First-principles data

Calculations on PtLa3Ge in Pnma with DFT-r2SCAN yield a total spin moment (SOC included) of 0.69 μB per formula unit.

Calculations on Au2Y7Te2 in Imm2 with DFT-r2SCAN yield a total spin moment (SOC included) of 1.99 μB per formula unit.

With DFT-r2SCAN, we obtain for Bi3Sn3Sc10 in P-62m a total spin moment (SOC included) of 4.13 μB per formula unit.

Calculations on Sc6IrGa2 in Immm with DFT-r2SCAN yield a total spin moment (SOC included) of 0.21 μB per formula unit.

Calculations on In4Pt2Gd5 in Pbam with DFT-r2SCAN yield a total spin moment (SOC included) of 7.98 μB per formula unit.

With r2SCAN+rVV10, we obtain for Sr6Sb2PS in P21/c a total spin moment (SOC included) of 0.98 μB per formula unit.

With r2SCAN+rVV10, we obtain for Mn3La4Sb8 in I-42m a total spin moment (SOC included) of 4.72 μB per formula unit.